DFT results

## Ta3Mo3B4 [Amm2]
r2SCAN results
partial DOS of Ta 5d states at EF per eV and Ta atom: 0.41
partial DOS of Mo 4d states at EF per eV and Mo atom: 0.55
partial DOS of B 2p states at EF per eV and B atom: 0.099

## SrCoNiGe2 [I-4m2]
r2SCAN results
partial DOS of Sr 4d states at EF per eV and Sr atom: 0.27
partial DOS of Co 3d states at EF per eV and Co atom: 0.51
partial DOS of Ni 3d states at EF per eV and Ni atom: 0.44
partial DOS of Ge 4s states at EF per eV and Ge atom: 0.030
partial DOS of Ge 4p states at EF per eV and Ge atom: 0.30

## ordered K₁.₅Na₀.₅USe₃ [C2/m]
r2SCAN+rVV10 results
partial DOS of U 6d states at EF per eV and U atom: 0.052
partial DOS of U 5f states at EF per eV and U atom: 0.85
partial DOS of Se 4p states at EF per eV and Se atom: 0.041

## Sc10Ge3Si3 [P-62m]
r2SCAN results
partial DOS of Sc 3d states at EF per eV and Sc atom: 0.79
partial DOS of Ge 4s states at EF per eV and Ge atom: 0.005
partial DOS of Ge 4p states at EF per eV and Ge atom: 0.067
partial DOS of Si 3p states at EF per eV and Si atom: 0.071

## Sc₃Ge₇ [Cmmm]
r2SCAN results
partial DOS of Sc 3d states at EF per eV and Sc atom: 0.42
partial DOS of Ge 4s states at EF per eV and Ge atom: 0.043
partial DOS of Ge 4p states at EF per eV and Ge atom: 0.22

## ScPdCuAl [F4̄3m]
r2SCAN results
partial DOS of Sc 3d states at EF per eV and Sc atom: 0.81
partial DOS of Pd 4d states at EF per eV and Pd atom: 0.24
partial DOS of Cu 3d states at EF per eV and Cu atom: 0.15
partial DOS of Al 3p states at EF per eV and Al atom: 0.49

## Ni₂PdPt₂ [C2/m]
r2SCAN results
partial DOS of Ni 3d states at EF per eV and Ni atom: 1.10
partial DOS of Pd 4d states at EF per eV and Pd atom: 0.59
partial DOS of Pt 5d states at EF per eV and Pt atom: 0.64

## YNiC₂ [Amm2]
r2SCAN results
partial DOS of Y 4d states at EF per eV and Y atom: 0.43
partial DOS of Ni 3d states at EF per eV and Ni atom: 0.28
partial DOS of C 2p states at EF per eV and C atom: 0.14

## Ta2MoCo [P4/mmm]
r2SCAN results
partial DOS of Ta 5d states at EF per eV and Ta atom: 0.54
partial DOS of Mo 4d states at EF per eV and Mo atom: 0.43
partial DOS of Co 3d states at EF per eV and Co atom: 0.25

## BaPtSn₂ [Cmcm]
r2SCAN results
partial DOS of Ba 5d states at EF per eV and Ba atom: 0.34
partial DOS of Pt 5d states at EF per eV and Pt atom: 0.21
partial DOS of Sn 5s states at EF per eV and Sn atom: 0.038
partial DOS of Sn 5p states at EF per eV and Sn atom: 0.37

## La₃Mg₃Pt₂In [P6̄2m]
r2SCAN results
partial DOS of La 5d states at EF per eV and La atom: 0.83
partial DOS of La 4f states at EF per eV and La atom: 0.11
partial DOS of Pt 5d states at EF per eV and Pt atom: 0.13
partial DOS of In 5s states at EF per eV and In atom: 0.011
partial DOS of In 5p states at EF per eV and In atom: 0.37

## TiPd₃Zn₂ [P4/mmm]
r2SCAN results
partial DOS of Ti 3d states at EF per eV and Ti atom: 1.05
partial DOS of Pd 4d states at EF per eV and Pd atom: 0.17
partial DOS of Zn 3d states at EF per eV and Zn atom: 0.005

## Hf₅ZnSn₃ [P6₃/mcm]
r2SCAN results
partial DOS of Hf 5d states at EF per eV and Hf atom: 0.94
partial DOS of Zn 3d states at EF per eV and Zn atom: 0.015
partial DOS of Sn 5s states at EF per eV and Sn atom: 0.013
partial DOS of Sn 5p states at EF per eV and Sn atom: 0.12

## BaCu₂Sn₂ [I4/mmm]
r2SCAN results
partial DOS of Ba 5d states at EF per eV and Ba atom: 0.45
partial DOS of Cu 3d states at EF per eV and Cu atom: 0.11
partial DOS of Sn 5s states at EF per eV and Sn atom: 0.042
partial DOS of Sn 5p states at EF per eV and Sn atom: 0.48

## Y₂ScNi₂ [C2/m]
r2SCAN results
partial DOS of Y 4d states at EF per eV and Y atom: 0.82
partial DOS of Sc 3d states at EF per eV and Sc atom: 0.76
partial DOS of Ni 3d states at EF per eV and Ni atom: 0.27

## CuNiPdSe₄ [Imma]
r2SCAN results
partial DOS of Cu 3d states at EF per eV and Cu atom: 0.24
partial DOS of Ni 3d states at EF per eV and Ni atom: 0.37
partial DOS of Pd 4d states at EF per eV and Pd atom: 0.29
partial DOS of Se 4p states at EF per eV and Se atom: 0.47

## La2RhPt4Sn3 [P-4m2]
r2SCAN results
partial DOS of La 5d states at EF per eV and La atom: 0.45
partial DOS of La 4f states at EF per eV and La atom: 0.094
partial DOS of Rh 4d states at EF per eV and Rh atom: 0.70
partial DOS of Pt 5d states at EF per eV and Pt atom: 0.42
partial DOS of Sn 5s states at EF per eV and Sn atom: 0.058
partial DOS of Sn 5p states at EF per eV and Sn atom: 0.41

## Ir₂In₃ [P3̄m1]
r2SCAN results
partial DOS of Ir 5d states at EF per eV and Ir atom: 0.84
partial DOS of In 5s states at EF per eV and In atom: 0.050
partial DOS of In 5p states at EF per eV and In atom: 0.33

## Sc₃CO₂ [Immm]
r2SCAN results
partial DOS of Sc 3d states at EF per eV and Sc atom: 0.39
partial DOS of C 2p states at EF per eV and C atom: 0.063
partial DOS of O 2p states at EF per eV and O atom: 0.038

## Sr2Pd5As2 [P4/mmm]
r2SCAN results
partial DOS of Sr 4d states at EF per eV and Sr atom: 0.22
partial DOS of Pd 4d states at EF per eV and Pd atom: 0.27
partial DOS of As 4s states at EF per eV and As atom: 0.064
partial DOS of As 4p states at EF per eV and As atom: 0.49

## NiRhSn₄ [I4/mcm]
r2SCAN results
partial DOS of Ni 3d states at EF per eV and Ni atom: 0.56
partial DOS of Rh 4d states at EF per eV and Rh atom: 0.38
partial DOS of Sn 5s states at EF per eV and Sn atom: 0.066
partial DOS of Sn 5p states at EF per eV and Sn atom: 0.23

## Ni5Pt2Cu2 [C2/m]
r2SCAN results
partial DOS of Ni 3d states at EF per eV and Ni atom: 1.23
partial DOS of Pt 5d states at EF per eV and Pt atom: 0.58
partial DOS of Cu 3d states at EF per eV and Cu atom: 0.23

## Ru₅PtGa₆ [Immm]
r2SCAN results
partial DOS of Ru 4d states at EF per eV and Ru atom: 0.97
partial DOS of Pt 5d states at EF per eV and Pt atom: 0.22
partial DOS of Ga 4s states at EF per eV and Ga atom: 0.011
partial DOS of Ga 4p states at EF per eV and Ga atom: 0.11

## Ca₅Rh₂Ag [I4/mcm]
r2SCAN results
partial DOS of Ca 3d states at EF per eV and Ca atom: 0.32
partial DOS of Rh 4d states at EF per eV and Rh atom: 0.38
partial DOS of Ag 4d states at EF per eV and Ag atom: 0.017